Q: What does HSE06 give for magnesium at the yttrium position (MgY) in YAG (YAG) (No. 230)?
A: The (+/0) level relative to the valence band maximum is 0.94 eV, the (+/0) level's depth below the conduction band minimum is 5.37 eV, the (0/−) level relative to the valence band maximum is 0.99 eV and the (0/−) level's depth below the conduction band minimum is 5.32 eV.

Q: What does r2SCAN with HSE06 band edges give for the selenium vacancy (VSe) in Y4TiO4Se4 (No. 12) (crystallographic site 4i, (x, y, z) = (0.12, 0, 0.63)) (remark: further charges may be stable; By its imaginary polar vibration the perfect crystal would distort at 0 K, and these numbers are for the undistorted form)?
A: The (2+/+) level relative to the valence band maximum is 1.18 eV, the (2+/+) level's depth below the conduction band minimum is 0.01 eV, the (+/0) level relative to the valence band maximum is 1.19 eV and the (+/0) level's depth below the conduction band minimum is 0.00 eV.